DFT results

compound & symmetry & theory & m_h* in the heaviest direction [m_0] & m_dh* [m_0] & effective density of states in the valence band at 300 K [per cm³] \\
\hline
Si₂Se & Cmcm, orthorhombic & HSE06 & 2.3 & 0.54 & 9.9e+18 \\